Simulation summary

Calculations on the Ca$_{2}$Pt$_{2}$Ge(1 1 $\bar{1}$) surface in C2/c with r²SCAN yield a workfunction of 3.06 eV.

With sX-LDA, we obtain for CuAgAl$_{2}$Te$_{4}$ in P1 (remark: doubtful: it includes the strain energy of another functional's geometry) a ΔE relative to the I$\bar{4}$ configuration of 60.49 meV/atom.

Calculations on a pair made of a magnesium-on-hafnium substitution and a zirconium-on-hafnium substitution in monoclinic hafnium oxide with HSE06 yield a pairing energy for (Mg$_{\mathrm{Hf}}$–Zr$_{\mathrm{Hf}}$)[0] from Mg$_{\mathrm{Hf}}$[0] + Zr$_{\mathrm{Hf}}$[0] (positive if bound) of 0.03 eV and a pairing energy for (Mg$_{\mathrm{Hf}}$–Zr$_{\mathrm{Hf}}$)[2-] from Mg$_{\mathrm{Hf}}$[2-] + Zr$_{\mathrm{Hf}}$[0] (positive if bound) of 0.06 eV.

With r²SCAN, we obtain for MgNb$_{4}$O$_{10}$ in P1 a Nb 4d orbital occupancy per atom of 2.7, a niobium 4d band centre (filled states only, valence band top at zero) of -5.51 eV, an O 2p orbital occupancy per atom of 4.9 and an oxygen 2p band centre (filled states only, valence band top at zero) of -4.96 eV.

Calculations on a sulfur-site vacancy in Ag$_{2}$GeS$_{3}$ in Cc (site 4a at 0.14 0.08 0.4, in the growth that favours it most) with r2SCAN with HSE06 band edges (remark: further charges may be stable) yield an energy of formation for net charge 0 with the electron chemical potential at the VBM of 0.68 eV.

With r²SCAN, we obtain for SmZnGa in P6$_{3}$/mmc a Re ε$_{r}$ at 633 nm wavelength of -1.8 and an absorptive part ε$_{2}$ of the complex permittivity for 633 nm light of 12.

Calculations on a (010)-oriented film of Ga$_{3}$PAs$_{2}$ (about 10 Å thick ({10-10} on the underlying hexagonal axes)) with TASK yield an electron affinity χ of 3.38 eV.

Calculations on cubic Ge(110) on top of tetragonal ZnSnAs$_{2}$(110) with r2SCAN+rVV10 with dielectric-dependent hybrid r2SCAN band edges (remark: not checked against measurements) yield a barrier height for holes going from the film to the substrate of 0.38 eV and a barrier height for electrons going from the substrate to the film of 0.36 eV.